Computed values

| compound | space group | case | method | remark | result |
|---|---|---|---|---|---|
| ClCsK2O | P4/mmm | - | r2SCAN+rVV10 shifted to the HSE06 gap | - | calculated onset energy in excess of the band gap E_g 0.43 eV; direct absorption edge (α = 10 μm⁻¹) 5.54 eV; absorption coefficient at 589 nm from direct transitions 0.82 per μm; photovoltaic efficiency limit of a 0.5 μm film from direct optical transitions 19.4 % |
| cadmium monosulfide (CdS) | P63mc | (10-10) surface plane, a half-occupied layer of Cd2S2 termination above CdS | r2SCAN+rVV10 | - | energy of occupied surface states above the valence band maximum 0.12 eV; directionally averaged tensile surface stress 0.2 N/m |
| RbNbO(P2O7) | P21/c | - | r²SCAN | - | hydrostatic bulk modulus 34.0 GPa |
| non-crystalline Sb22Se19Te59 | - | - | r2SCAN+rVV10 | a learned potential made the glass | density 5.68 g/cm3 |